r2SCAN predicts that PtPdSi2 (P21/m) has a lattice parameter along the a axis of 5.580 Å, a lattice parameter b of 3.560 Å, a lattice parameter c of 6.024 Å, a ρ of 9.927 g/cc, an average distance from each atom to its closest neighbor of 2.427 Å and a β angle of the conventional unit cell of 90.19 degrees.

r2SCAN predicts that Y2CoPtSi4 (Amm2) has a volume-specific absorption cross-section σ_abs/V of a small sphere in H₂O (400–700 nm) of 17 μm²/μm³ and a volume-specific absorption cross-section σ_abs/V of a small sphere in H₂O (700–1350 nm) of 7.6 μm²/μm³.

r²SCAN+rVV10 gives antimony-tellurium-selenium glass (23 at.% Sb, 38 at.% Te and 39 at.% Se) (remark: a learned potential made the glass; its conductivities tend to be high) a κ_min (Cahill-Pohl, 300 K) of 0.24 W/mK, a glass-limit thermal conductivity from Cahill's formula for T ≫ ΘD of 0.24 W/mK, a longitudinal sound velocity of 2.16 km/s and a transverse sound velocity of 1.14 km/s.

PBEsol gives CrInTe4 (P2/m) a formation energy of -0.1 eV per atom.

r2SCAN predicts that ScZrPd2 (P4/mmm) has a Vzz(Sc) of -0.15 ×10²¹ V/m², a Sc quadrupolar asymmetry parameter ηQ of 0.00, an absolute value of eQV_zz/h at the scandium nucleus of 0.799 MHz, a Sc NQR frequency ν_NQR (highest line) of 0.171 MHz, a Vzz(Pd) of 0.19 ×10²¹ V/m² and a Pd quadrupolar asymmetry parameter ηQ of 0.00.

HSE06 gives Cu3AgCl4 (I-42m) ((001) in-plane biaxial strain of -1.6%) a theoretical band gap of 2.2 eV.

LDA gives alpha-NaFeO2-type SrHfN2 (R-3m) (+1% biaxial strain in the (0001) plane) a volume per atom of 14 A^3/atom.

r²SCAN+rVV10 with HSE06 band edges gives Se incorporated on the As sublattice in 2H-InAs (growth conditions giving the lowest defect formation energy) an energy of formation for net charge +1 with the electron chemical potential at the VBM of -0.42 eV and an energy of formation for net charge 0 with the electron chemical potential at the VBM of 0.04 eV.

vdW-DF3-opt2 gives 1T-PtS2 (P-3m1) (+1.12% shear strain between [1-100] and [0001]) (remark: doubtful: it relaxed to a cell whose proportions differ from the given one's by over 8%) a ΔE vs. the undeformed cell of 0.277 meV atom⁻¹ and a shear stress of 0.446 GPa.

r²SCAN+rVV10 predicts that AuSn (10-10) on a ZnSiAs2 (100) substrate has a shortest interatomic distance across the interface of 2.56 Å and an interface dipole potential step ΔV of -0.54 eV.

r2SCAN predicts that Hf2NiPt (Amm2) has a volume per atom of 17 A^3/atom.

r2SCAN predicts that Y2Ni12As7 (P-6) has an elastic constant C11 of 242 GPa, an elastic constant C12 of 133 GPa, an elastic constant C13 of 113 GPa, an elastic constant C33 of 232 GPa and an elastic constant C44 of 47.7 GPa.

r²SCAN+rVV10 gives GeP2 (Pbam) (at a temperature of 300 K) a lattice thermal conductivity along the a axis within a single 100 nm grain of 4.5 W/mK, a κL ∥ b (within one 100 nm grain) of 1.1 W/mK and a grain-interior phonon thermal conductivity parallel to c at 100 nm grain size of 29 W/mK.

r²SCAN+U predicts that CaNi2RuO6 (R3) has an absolute value of eQV_zz/h at the ruthenium nucleus of 35.6 MHz and a Ru NQR frequency ν_NQR (highest line) of 9.61 MHz.

HSE06 gives KTl2RuBr6 (R-3) a theoretical minimum direct energy gap of 1.91 eV.

r2SCAN predicts that Ce2Fe12Co5 (R-3m) has a Drude plasma frequency of 3.06 eV, a square root of the mean-square Fermi velocity of 2.23 ×10⁵ m/s, a ρ0 × λ of 18.2 ×10⁻¹⁶ Ω m², a lowest plasma frequency ωp of 3.04 eV, a Drude plasma energy (maximum over directions) of 3.07 eV and a product of resistivity and electron mean free path along the most favourable axis of 18.1 ×10⁻¹⁶ Ω m².

r²SCAN+rVV10 gives TaTl3Po4 (I-43m) a me* of 0.71 mₑ.

r2SCAN predicts that Sr3TiGe2O9 (P-3m1) has a Vzz(Ti) of -0.03 ×10²¹ V/m², a Ti quadrupolar asymmetry parameter ηQ of 0.00, an absolute value of eQV_zz/h at the titanium nucleus of 0.177 MHz, a Ti NQR frequency ν_NQR (highest line) of 0.038 MHz, a Vzz(Ge) of 0.21 ×10²¹ V/m² and a Ge quadrupolar asymmetry parameter ηQ of 0.00.

r2SCAN predicts that Hf2ZrTi2Os5Ir5Al5 (P4mm) has a shear modulus μ of 117 GPa and an E-modulus of 302 GPa.

r2SCAN predicts that In3Sc2N5 (C2/m) (uniaxial strain ε = +2% along [001]) has a theoretical band gap of 1.7 eV.

r²SCAN+rVV10 gives Cs3Rb2NaCl6 (C2/m) an energy above the convex hull of 53 meV atom⁻¹, a cohesive energy of the solid of 3.32 eV per atom and a ρ of 3.15 g/cc.

r²SCAN+rVV10 predicts that Cs2EuI2Cl2 (I4/mmm) has a mean energy of the filled iodine 5p states measured from the valence band edge of -3.68 eV, a Cl 3p orbital occupancy per atom of 5.5 and a mean energy of the filled chlorine 3p states measured from the valence band edge of -5.45 eV.

r2SCAN predicts that Co2AsTe (P-6m2) has a Drude plasma frequency of 4.31 eV, a square root of the mean-square Fermi velocity of 4.73 ×10⁵ m/s, a ρ0 × λ of 14.4 ×10⁻¹⁶ Ω m², a lowest plasma frequency ωp of 4.15 eV, a Drude plasma energy (maximum over directions) of 4.38 eV and a product of resistivity and electron mean free path along the most favourable axis of 13.8 ×10⁻¹⁶ Ω m².

r²SCAN with HSE06 band edges gives a H interstitial in Ti2FePtSb2 (I-42d) (growth conditions giving the lowest defect formation energy) a ΔHf (EF = E_VBM + Eg/2) of 1.28 eV.